DFT results

At the r2SCAN level, tetragonal Ga2IrRu (space group P4/mmm, tetragonal) shows a Fermi-level DOS including spin-orbit effects of 0.29 per eV per atom.

At the r2SCAN + SOC level, holes in ZnZrO3 (space group R-3c) shows an absolute Seebeck coefficient S(T = 300 K) at doping level N = 1e+18 cm⁻³ of 686 uV/K, an absolute Seebeck coefficient S(T = 300 K) at doping level N = 1e+19 cm⁻³ of 488 uV/K, an absolute Seebeck coefficient S(T = 300 K) at doping level N = 1e+20 cm⁻³ of 295 uV/K and an absolute Seebeck coefficient S(T = 300 K) at doping level N = 1e+21 cm⁻³ of 134 uV/K.

According to r2SCAN, Be2Ge3O8 (space group P2/m) has a heat of formation of -2.15 eV atom⁻¹.

At the r2SCAN level, triclinic MoV3W6 (space group P-1, triclinic) shows a main component Vzz of the EFG tensor at Mo of 1.24 ×10²¹ V/m², a quadrupole asymmetry parameter for molybdenum of 0.42, a magnitude of e²qQ/h at the Mo site of 0.661 MHz and a position of the highest-frequency peak in the molybdenum NQR spectrum of 0.192 MHz.

At the r2SCAN level, triclinic K4Nb2O23Si8 (space group P-1, triclinic) shows an energy above the convex hull of 0.0 meV per atom, a cohesive energy of 6.12 eV atom⁻¹ and a ρ_calc of 2.90 g/cm³.

According to LDA, S substituting for F in BaRhF6 (space group R-3m) (1 in 18) (remark: doubtful: the smearing may have much effect on the result) has a spin polarisation in the vicinity of the Fermi level of -18.54 %, a net spin magnetic moment per cell of 1.077 μB and a maximum spin magnetic moment on a single atom of 0.496 μB.

At the SevenNet-l3i5 (machine-learned potential) level, tetragonal Au6TiZn (space group P4/mmm, tetragonal) shows a heat of formation of -0.19 eV atom⁻¹.

According to r2SCAN+rVV10, the Mössbauer hyperfine parameters of 121Sb in hexagonal Ge3O9Sb2 (space group P6_3/m, hexagonal) has a δIS (Sb, rel. to InSb) of -5.07 mm/s, a nuclear quadrupole coupling constant of antimony of 17.64 mm/s, a main component Vzz of the EFG tensor at Sb of -40.2 ×10²¹ V/m² and a quadrupole asymmetry parameter for antimony of 0.00.

According to r2SCAN, cubic Ba2MgMoO6 (space group Fm-3m, cubic) (T/K = 600) has a median mean free path of heat-carrying phonons of 20 nm, a median heat-carrier speed of 3.1 km/s and a κ-weighted median phonon relaxation time of 4.9 ps.

At the r2SCAN + SOC level, Ba3(BO3)As (space group P63/mmc) shows an intrinsic a-axis thermopower at 900 K of -493 uV/K.

According to HSE06, tetragonal F6LiMgSc (space group P4_2nm, tetragonal) has a theoretical band gap of 9.17 eV.

At the r2SCAN+rVV10 level, hexagonal CdTe (space group P6_422, hexagonal) shows a root-mean-square displacement of Cd along one axis at 298 K of 0.165 Å and a root-mean-square displacement of Te along one axis at 298 K of 0.126 Å.